Computed values

| Crystal | Symmetry | Functional | Remark | Photon energy at which absorption reaches 1 per μm [eV] |
|---|---|---|---|---|
| La2Ti2O7 | Cmc21 | r²SCAN with independent particles and HSE06's gap, where absorption reaches 1 per μm | by direct transitions alone, 0.19 eV above the indirect gap | 4.73 |
| tetragonal VTiMnO4 | P4_122, No. 91 | r²SCAN+U with independent particles and r²SCAN+U's gap, where absorption reaches 1 per μm | - | 1.11 |